DFT results

Crystal; Symmetry; System; Functional; Remark; Result
scheelite-type CaZnF₄; -; -; r2SCAN; -; formation energy -3.40 eV atom⁻¹
Al4GeO8; C2/m; electrons; r²SCAN with spin–orbit coupling; -; "absolute Seebeck coefficient S(T = 600 K) at doping level N = 1e+18 cm⁻³ -477 uV/K; absolute Seebeck coefficient S(T = 600 K) at doping level N = 1e+19 cm⁻³ -282 uV/K; absolute Seebeck coefficient S(T = 600 K) at doping level N = 1e+20 cm⁻³ -113 uV/K"
KVOF3; Pnma; -; r²SCAN+U; -; "root-mean-square displacement of K along one axis at 298 K 0.129 angstrom; root-mean-square displacement of V along one axis at 298 K 0.093 angstrom; root-mean-square displacement of O along one axis at 298 K 0.145 angstrom; root-mean-square displacement of F along one axis at 298 K 0.123 angstrom"
K4 S8 Sc3 U1; R-3m, rhombohedral; -; r2SCAN; -; N(EF) including spin-orbit coupling 0.10 per eV per atom
Sb1 Se4 Sn1; C2/m, monoclinic; -; r²SCAN+rVV10; -; incompressibility 33 GPa
Na₃OCl(100)/SrTiO₃(100) interface; -; -; r²SCAN+rVV10 with HSE06 band edges; -; "band offset VBM(Na₃OCl) − VBM(SrTiO₃) -0.49 eV; band offset CBM(Na₃OCl) − CBM(SrTiO₃) -0.16 eV"
O3 Sr1 Te1; C2, monoclinic; -; r²SCAN with spin–orbit coupling; -; r2SCAN gap with SOC 3.85 eV
ordered Hf₀.₅Zr₀.₅O₂; Pc, monoclinic; hydrogen–carbon complex (Hᵢ–C_O), long-range-ordered alloy; HSE06; "the host may rearrange around C_O–H_i(+7); C_O–H_i(+7) may not be converged"; total magnetic moment in charge state +7 0 Bohr magnetons